DFT results

crystal	symmetry	theory	result
NbP2O7	Pca2_1	DFT-r2SCAN	effective mass of electrons along the crystallographic b axis 2.0 m_e; c-axis electron effective mass 2.4 m_e; electron effective mass along a 6.6 m_e
AcGaHfO5	C2/c	DFT-r2SCAN	effective mass of electrons along the crystallographic b axis 0.38 m_e; electron effective mass at 3° from the normal to the bc plane 0.40 m_e; me* (3° from [001]) 0.44 m_e
C3H6N4O	P2_1/c	r²SCAN+rVV10	electron effective mass along a direction 14° from [100] 4.8 m_e; effective mass of electrons along the crystallographic b axis 8.6 m_e; electron effective mass along a direction 14° from the reciprocal axis c* 16 m_e
CuZnPu2O8	Cmmm	DFT-r2SCAN	effective mass of electrons along the crystallographic b axis 1.3 m_e; electron effective mass along a 1.8 m_e; c-axis electron effective mass 4.5 m_e